When LiTlTeO3 (R3m) is calculated with r2SCAN, the magnetic moment per formula unit is 0.00 μB.
We ran r2SCAN on ScInTe3 (C2/m) and found that its total spin moment is 0.00 μB/formula unit.
When Ca6NiAu5 (P4/mmm) is calculated with r2SCAN, the magnetic moment is 0.00 μB/formula unit.
We ran r2SCAN on CaTeO3 (P21) and found that its net moment per formula unit is 0.00 μB.
We ran r2SCAN on NdPtAl (Pnma) (remark: 4f moments left out) and found that its net moment per formula unit is 0.00 μB.
When TiTaIr3Pt3 (R-3m) is calculated with PBEsol, the net moment is 0.00 μB/formula unit.
When SrRuPb2O6 (P21/c) is calculated with r2SCAN (remark: another spin order may be lower), the total spin moment per formula unit is 2.0 μB.
When InFe3Ir4O14 (R-3m) is calculated with r2SCAN (remark: not the ground state; doubtful), the net moment per formula unit is 11.0 μB.
When Nd2Zn6Ge3 (P-62m) is calculated with r2SCAN (remark: 4f moments left out), the total spin moment is 0.00 μB per formula unit.
When NaAgV2O4F4 (P2/c) is calculated with r2SCAN, the total spin moment is 0.00 μB/formula unit.
When LiIrF4 (P21/c) is calculated with r2SCAN+rVV10, the magnetic moment is 0.00 μB per formula unit.
When FeNi7 (Fm-3m) is calculated with PBEsol, the magnetic moment per formula unit is 7.16 μB.